compound, space group, case, functional, remark, E_surf [J/m2]
intermetallic PtPd2Cu(010) slab, Cmcm, 7.7 Å film, DFT (r2SCAN), -, 1.76
intermetallic ZrCuGa2(001) slab, P4/mmm, a half-occupied layer of Ga termination above ZrCu, DFT (r2SCAN), -, 2.02
intermetallic Fe4Ni(100) slab, I4/m, -, DFT (r2SCAN), -, 2.49
bismuth vanadium oxide Bi3V3O11, R-3, (11-20) face, DFT (r2SCAN), -, 0.62
Cd7In6Si4As16, I-43m, (110) surface, r2SCAN+rVV10, -, 0.62
NF3(11-21) slab, P-3, -, r2SCAN+rVV10, perhaps lowered by a distortion, 0.07
cubic LuCu5(110) slab, -, a half-occupied layer of Cu termination above LuCu3, DFT (r2SCAN), -, 1.73
intermetallic Nb3MoRu2(100) slab, Cmmm, 8.9 Å film, HISS, doubtful: it includes the strain energy of another functional's geometry, 2.99
sodium iron oxide Na4FeO4, P-1, "(001) face, Na termination above O", r2SCAN+U, -, 0.72
manganese iron gallium germanide Mn2Fe2GaGe, P3m1, (01-12) face, DFT (r2SCAN), -, 1.51
scandium titanium nitride ScTi2N2, Immm, (011) face, DFT (r2SCAN), -, 2.31
Hf3Si, P42/n, (211) surface, DFT (r2SCAN), -, 2.19
Ca5Ni15B4, P63/mmc, "(0001) surface, ending in half a plane of Ni over Ca, 3 Ni, 2 B, Ca, 3 Ni, CaNi2, 3 Ni, Ca, 2 B, 3 Ni, Ca, Ni, Ca, 3 Ni and 2 B", DFT (r2SCAN), -, 1.28
sodium uranium oxide Na4UO5, I4/m, (001) face, r2SCAN+rVV10, -, 0.71
manganese iron silicide MnFe3Si4, R3, (3-1-21) face, DFT (r2SCAN), -, 2.01
strontium cadmium chloride SrCdCl4, I4_1/a, (112) face, DFT (r2SCAN), -, 0.28
PdGaAl, R-3m, (01-12) surface, DFT (r2SCAN), -, 1.11
intermetallic Ca2Au3Ga5(120) slab, Ibam, -, DFT (r2SCAN), -, 0.83
intermetallic Rb2CdPb(110) slab, Cmcm, -, r2SCAN+rVV10, -, 0.32
intermetallic AgCu(110) slab, P4/mmm, 6.1 Å film, vdW-DF-C09, doubtful: it includes the strain energy of another functional's geometry, 1.73
LiC32O4N2H33(101) slab, P1, -, r2SCAN+D4, -, 0.18
B10F12(001) slab, I4_1/a, -, r2SCAN+rVV10, -, 0.14
intermetallic MnPd3Zn12(001) slab, P4/mmm, -, DFT (PBEsol), -, 1.42
intermetallic Sr2PdZn(001) slab, Amm2, -, r2SCAN+rVV10, -, 0.47
lithium strontium aluminum nitride LiSrAlN2, P2_1/c, (100) face, DFT (r2SCAN), -, 1.16
Sr6Sn2NH(111) slab, Fm-3m, -, DFT (r2SCAN), -, 0.65
ordered Cd0.25Zn0.75Se(110) slab, P-43m, -, r2SCAN+rVV10, -, 0.52
CrVO2(OH)2(11-1) slab, P2_1/c, -, r2SCAN+rVV10, -, 1.43
zirconium iron germanide ZrFeGe2, Pbam, (010) face, DFT (r2SCAN), -, 1.59
intermetallic Rh3PtAl4(110) slab, P4/mmm, 10.4 Å film, rMS-RPBEl, doubtful: it includes the strain energy of another functional's geometry, 1.84
LiOH·H2O(110) slab, Ama2, -, r2SCAN+rVV10, -, 0.45
CdAl2SiSb4(102) slab, I-42m, -, r2SCAN+rVV10, -, 0.70